DFT results

## MgMnGeTe3 (Pmn21)
r2SCAN+rVV10 results
volume per atom: 27.6 A^3/atom

## SrCrF6 (Fm-3m)
PET-OMat-S (machine-learned potential) results
remark: without LO-TO splitting
highest Γ-point phonon frequency: 631 1/cm